| Crystal | Space group | Theory | Result |
|---|---|---|---|
| Ra3Cl | P6322 | r2SCAN | unit-cell volume (Z = 2) 466.1 Å³; volume per atom 58.26 Å³ |
| wurtzite CdSe | No. 186 | r2SCAN | unit-cell volume (4 atoms) 116.0 Å³; volume per atom 29.00 Å³ |
| YLaO3 | No. 11 | r2SCAN | unit-cell volume 149.2 Å³; number of formula units Z 2 |
| Be2Ti4ZrN2 | No. 139 | r2SCAN | unit-cell volume 225.0 Å³; number of atoms in the cell 18; volume per atom 12.50 Å³ |
| HgMgPO4 | No. 15 | r2SCAN+rVV10 | unit-cell volume (56 atoms) 738.1 Å³ |
| LiSrYS3 | Cmcm | r2SCAN | unit-cell volume 535.2 Å³; number of formula units Z 4 |
| inverse perovskite InTi3C | - | PBEsol | unit-cell volume 74.08 Å³; number of atoms in the cell 5 |
| MnCN2 | No. 187 | optPBE-vdW | unit-cell volume 92.54 Å³; number of formula units Z 2; volume per atom 11.57 Å³ |
| Li3Mg | No. 221 | HSE06 | unit-cell volume 81.43 Å³; number of atoms in the cell 4 |
| Co3Rh4Cd | P4/mmm | r2SCAN | unit-cell volume 111.2 Å³; number of atoms in the cell 8 |
| ZnCdS2 | No. 6 | Stillinger-Weber (force field) | unit-cell volume 355.8 Å³; number of formula units Z 4 |
| CoCr2P3 | No. 62 | r2SCAN | unit-cell volume (24 atoms) 300.5 Å³; volume per atom 12.52 Å³ |
| WPb3N4 | No. 217 | HSE06 | unit-cell volume (16 atoms) 277.9 Å³ |
| CoPd4Ni2Cu | P4mm | EAM (force field) | unit-cell volume 105.8 Å³; number of atoms in the cell 8; volume per atom 13.23 Å³ |
| Sn4Cu2La3 | No. 12 | r2SCAN+rVV10 | unit-cell volume (Z = 2) 474.1 Å³ |
| Sc2Co3Sn2 | Cm | r2SCAN | unit-cell volume 227.6 Å³; number of formula units Z 2 |
| BOF | No. 62 | r2SCAN | unit-cell volume (Z = 4) 132.2 Å³ |
| TiSi2O6 | No. 2 | r2SCAN | unit-cell volume (Z = 2) 227.0 Å³; volume per atom 12.61 Å³ |
| BiPd2Ca | No. 59 | r2SCAN | unit-cell volume 173.2 Å³; number of formula units Z 2 |
| NiAc2O4 | No. 139 | r2SCAN+U+rVV10 | unit-cell volume (14 atoms) 202.2 Å³; volume per atom 14.44 Å³ |
| La4N2S3 | No. 15 | r2SCAN | unit-cell volume (36 atoms) 855.7 Å³; volume per atom 23.77 Å³ |
| Ta4C3 | No. 160 | r2SCAN | unit-cell volume (hexagonal axes, 21 atoms) 258.1 Å³ |
| SnGe7 | No. 25 | GFN1-xTB (tight binding) | unit-cell volume (8 atoms) 201.4 Å³; volume per atom 25.17 Å³ |
| TaLaO4 | No. 88 | r2SCAN+D3(BJ)-ATM | unit-cell volume (24 atoms) 336.8 Å³ |